Calculated properties

Crystal & Symmetry & Method & Result \\
\hline
CrB-type molybdenum monoboride & - & RPBE & unit-cell volume 84.35 Å³; number of formula units Z 4 \\
In₂LiPd & Fm3̄m & HSE12s & conventional cell volume 280.6 Å³; number of formula units Z 4 \\
Sr4CaHg & P4/mmm & HSE06 & unit cell volume (6 atoms) 277.3 Å³ \\
Ga7P2As4Sb & R3m & r2SCAN+D3(BJ) & volume of the unit cell (hexagonal axes, Z = 3) 945.2 Å³ \\
Si₃Sn & P3m1 & PET-OMat-S (machine-learned potential) & unit cell volume 191.6 Å³; number of formula units Z 2 \\
perovskite O₃RuY & - & r²SCAN & volume of the conventional unit cell (Z = 4) 229.1 Å³; volume per atom 11.46 Å³ \\
S₃SeW₂ & Cmce & r2SCAN+rVV10 & volume of the unit cell 901.4 Å³; number of atoms in the cell 48; volume per atom 18.78 Å³ \\
In₄P₅Y & I4̄m2 & PBEsol & cell volume V 527.8 Å³; number of atoms in the cell 20 \\
EuNa₄Si₂Te₆ & C2 & PBE & unit cell volume (26 atoms) 836.2 Å³ \\
CeFe₂P₂ & I4/mmm & PBEsol & cell volume 141.6 Å³; number of formula units Z 2 \\
F₃FeRb & P4/mmm & r2SCAN+rVV10 & cell volume 71.30 Å³; number of atoms in the cell 5; volume per atom 14.26 Å³ \\
AgCu₃ & P4/nmm & r²SCAN & unit cell volume (Z = 2) 103.4 Å³ \\